DFT results

Crystal	Symmetry	System	Method	Remark	Result
AsO6Sr3	Cmc2_1, No. 36	-	r2SCAN meta-GGA	-	mean Bader charge (Sr) 1.63 e; mean Bader charge (As) 2.76 e; mean Bader charge (O) -1.27 e
AlBaGaO4	C2, No. 5	-	r2SCAN meta-GGA	-	mean Bader basin volume (Ba) 25.4 Å³; mean Bader basin volume (Ga) 8.8 Å³; mean Bader basin volume (Al) 3.5 Å³; mean Bader basin volume (O) 17.4 Å³
InAl3STe5	Cm	-	r²SCAN+rVV10	-	hole mass (harmonic mean over directions) 0.495 m_e
Zr-terminated SrZrO3(010) (orthorhombic perovskite structure) with a W(110) overlayer	-	-	r²SCAN+rVV10	-	spacing 2.13 Å
P63mc Ru7B3(0001) on P63/mmc SrIn2P2(0001)	-	-	r²SCAN+rVV10	this method failed a lab check: work of separation	work of separation 3.87 J/m²
F6NaTiV	C2/c, No. 15	-	r²SCAN + spin-orbit coupling	-	spin magnetisation 0.20 T
AgAuC2O6	R32, No. 155	SL with (m, n) = (2, 2)	MS-B86bl	-	density of states within about 0.4 eV of the Fermi level 0.494 states/eV per atom
ordered Ba0.5Ca0.5AgAs	P-3m1, No. 164	ε_[11-20] = +1.5%, uniaxial	GW (G₀W₀@HSE06)	-	calculated smallest direct gap 0.423 eV